Calculated properties

compound; space group; functional; result
YLuO3; R-3; GGA-PBE; "unit cell volume (hexagonal axes) 430.5 Å³; number of formula units Z 6"
CsRb(O2)Cl; Cm; r²SCAN+rVV10; unit cell volume (Z = 2) 283.8 Å³